Calculated properties

Cr$_{2}$RuGe (space group F-43m, #216) by r2SCAN meta-GGA => largest local moment 2.89 Bohr magnetons, magnetisation μ$_{0M}$ 0.01 T, spin polarization ratio at the Fermi energy (absolute value) 91 %, magnetic energy difference ΔE = E$_{other}$ − E$_{FM}$ (lowest-energy other order) -338 meV per magnetic atom